Computed values

We ran DFT (r2SCAN) on La6AgIn3 (P21/m) and found that its formation enthalpy is -0.44 eV atom⁻¹.
When Hf₃Cu₄Sn₂ (#189) is calculated with DFT (r2SCAN) (remark: metallic, and in good metals electrons carry most of the heat), the bulk modulus divided by modulus of rigidity is 2.07, the longitudinal sound velocity is 4.47 km/s, the shear-wave speed cs is 2.42 km/s, the average speed of sound is 2.70 km/s, the Debye temperature TD is 312 K and the lower limit of lattice thermal conductivity is 0.78 W/m·K.
When AuAlSe₂ (#72) is calculated with r²SCAN+rVV10, the elastic constant C11 is 66.7 GPa, the elastic constant C12 is 21.9 GPa, the elastic constant C13 is 21.9 GPa, the elastic constant C22 is 26.8 GPa, the elastic constant C23 is 13.7 GPa and the elastic constant C33 is 83.5 GPa.
When the 193Ir Mössbauer spectrum of RhIrPd (Pmmn) is calculated with DFT (r2SCAN), the iridium isomer shift referenced to metallic iridium is 0.39 mm/s.
When Mg₂RhPt (#123) is calculated with DFT (r2SCAN), the imaginary part of the interband dielectric function at 0.5 eV is 41, the imaginary part of the interband dielectric function at 0.75 eV is 41, the imaginary part of the interband dielectric function at 1 eV is 31, the imaginary part of the interband dielectric function at 1.25 eV is 23, the imaginary part of the interband dielectric function at 1.5 eV is 22 and the imaginary part of the interband dielectric function at 2 eV is 15.
We ran r²SCAN+rVV10 with HSE06 band edges on hexagonal Ti(101̄0)/orthorhombic Cu₂CdGeS₄(010) (remark: this method failed a lab check: a barrier's change between two metals on one substrate) and found that its n-type Schottky barrier is 0.977 eV and its p-type Schottky barrier is 0.721 eV.
When the (100) facet of Ti₂Ga₃ (#83) (21.7 Å slab) is calculated with DFT-PBEsol, the average DOS within approximately ±0.2 eV of the Fermi level is 0.578 states/eV per atom.
We ran LDA+SOC on Fe₃CoNi₂ (#123) and found that its calculated VBM–CBM gap is 0.00 eV.
When ScTaIr₂Sb₂ (#31) is calculated with DFT (r2SCAN), the elastic constant C11 is 269 GPa, the elastic constant C12 is 104 GPa, the elastic constant C13 is 119 GPa, the elastic constant C22 is 260 GPa, the elastic constant C23 is 116 GPa and the elastic constant C33 is 255 GPa.
We ran DFT (r2SCAN) on Ta₃AlC₂ (#194) (under 16 GPa) (remark: without LO-TO splitting) and found that its highest Γ-point phonon frequency is 750 1/cm.
We ran DFT (r2SCAN) on the a-SiO₂/a-HfO₂ interface with Zr–Sc oxide interlayer (cation ratio 75:25) (remark: a learned potential made the glass) and found that its threshold voltage shift is -0.095 V, its thickness increase is 2.51 Å and its E_form per cation w.r.t. crystalline oxide is 0.353 eV.
When CaH₂P₄O₁₂ (#14) is calculated with DFT (r2SCAN), the bulk modulus divided by modulus of rigidity is 1.55, the longitudinal sound velocity is 5.31 km/s, the shear-wave speed cs is 3.13 km/s, the average speed of sound is 3.47 km/s, the Debye temperature TD is 441 K and the lower limit of lattice thermal conductivity is 1.2 W/m·K.